DFT results

Q: What does r2SCAN+rVV10 give for tetragonal Ca₃InS₄ (I4/mmm)?
A: The unit cell volume (16 atoms) is 364.3 Å³.

Q: What does HSE give for hexagonal InPd (P6/mmm)?
A: The conventional cell volume (6 atoms) is 122.1 Å³.

Q: What does GGA-PBEsol give for SnSi3 (P3m1)?
A: The cell volume (4 atoms) is 93.16 Å³ and the volume per atom is 23.29 Å³.

Q: What does PET-OMat-S (machine-learned potential) give for HfNb2CN2 (Imm2)?
A: The unit-cell volume (Z = 2) is 137.8 Å³ and the volume per atom is 11.49 Å³.

Q: What does HSE give for rhombohedral MgO₂V (R3̄m)?
A: The unit cell volume (hexagonal axes) is 114.8 Å³, the number of atoms in the cell is 12 and the volume per atom is 9.570 Å³.

Q: What does GGA-PBEsol give for tetragonal Co₃Cu₃Pt₂ (P4mm)?
A: The unit cell volume is 96.51 Å³ and the number of atoms in the cell is 8.

Task: estimate the r²SCAN result for orthorhombic Fe₃La (Cmcm).
Answer: unit cell volume 289.6 Å³ and number of formula units Z 4

Task: estimate the HSEsol result for orthorhombic Cs₂Se₂TeTi (Cmcm).
Answer: unit-cell volume (24 atoms) 851.8 Å³

Q: What does PET-MAD-S 1.6 (machine-learned potential) give for rhombohedral Au₄BeS₆ (R3̄m)?
A: The unit cell volume (hexagonal axes) is 777.9 Å³ and the number of formula units Z is 3.

Q: What does r2SCAN+rVV10 give for monoclinic Bi₅LaO₉ (Cm)?
A: The conventional cell volume is 495.9 Å³ and the number of atoms in the cell is 30.

Q: What does GGA-PBEsol give for AgCd2AlSe4 (Cm)?
A: The cell volume V is 417.3 Å³, the number of formula units Z is 2 and the volume per atom is 26.08 Å³.

Task: estimate the r2SCAN+U result for Li3MgNbO5 (P-1).
Answer: volume of the unit cell 187.0 Å³ and number of formula units Z 2